cubic Ti₃W in Fm3̄m, no. 225 / r²SCAN / density of states at the Fermi energy 1.38 per eV per atom
tetragonal Rh₂NiSb in I4/mmm, no. 139 / r²SCAN / density of states at the Fermi energy 0.69 per eV per atom
YAgAl2 in R-3m / r²SCAN / density of states at the Fermi energy 0.51 per eV per atom
monoclinic CaMg₉Au₃ in C2/m, no. 12 / r²SCAN / density of states at the Fermi energy 0.41 per eV per atom
orthorhombic V₁₂NiGe₃ in Pmmm, no. 47 / r²SCAN / density of states at the Fermi energy 1.14 per eV per atom
monoclinic CuRh(SO₄)₂ in C2/m, no. 12 / r²SCAN / density of states at the Fermi energy 0.086 per eV per atom
orthorhombic SrY₂CrN₄ in Cmcm, no. 63 / r²SCAN / density of states at the Fermi energy 0.19 per eV per atom
tetragonal Ti₂Ru in I4/mmm, no. 139 / r²SCAN / density of states at the Fermi energy 0.94 per eV per atom
monoclinic ScPd₈Cu₂ in C2/m, no. 12 / r²SCAN / density of states at the Fermi energy 0.61 per eV per atom
trigonal HfTaN in P3m1, no. 156 / r²SCAN / density of states at the Fermi energy 0.20 per eV per atom
Ni3Pd5 in P4/mmm / r²SCAN / density of states at the Fermi energy 1.01 per eV per atom
tetragonal YFe₄Ga₈ in I4/mmm, no. 139 / r²SCAN / density of states at the Fermi energy 0.40 per eV per atom
hexagonal ScRh₆Ge₄ in P6̄m2, no. 187 / r²SCAN / density of states at the Fermi energy 0.36 per eV per atom
hexagonal Ti₅Sn₃N in P6₃/mcm, no. 193 / r²SCAN / density of states at the Fermi energy 0.70 per eV per atom
tetragonal Ca₂MnIr₄Ge₃ in P4̄m2, no. 115 / r²SCAN / density of states at the Fermi energy 0.33 per eV per atom
tetragonal FeGaAl in I4mm, no. 107 / r²SCAN / density of states at the Fermi energy 0.033 per eV per atom
monoclinic Ca₂GaBiP in P2₁/m, no. 11 / r²SCAN+rVV10 / density of states at the Fermi energy 0.39 per eV per atom
cubic BaSrAuZn in F4̄3m, no. 216 / r²SCAN / density of states at the Fermi energy 0.88 per eV per atom
tetragonal CaYSc₂ in P4mm, no. 99 / r²SCAN / density of states at the Fermi energy 0.44 per eV per atom
hexagonal RuBr₃ in P6₃/mcm, no. 193 / r²SCAN+rVV10 / density of states at the Fermi energy 0.67 per eV per atom
tetragonal NiCuZn in I4mm, no. 107 / r²SCAN / density of states at the Fermi energy 0.35 per eV per atom
tetragonal CeCo₂Si₂ in I4/mmm, no. 139 / r²SCAN / density of states at the Fermi energy 0.87 per eV per atom
monoclinic Pd₂AgGa₈ in C2/m, no. 12 / r²SCAN / density of states at the Fermi energy 0.25 per eV per atom
monoclinic Ba₂PdZn₂ in C2/m, no. 12 / r²SCAN / density of states at the Fermi energy 0.60 per eV per atom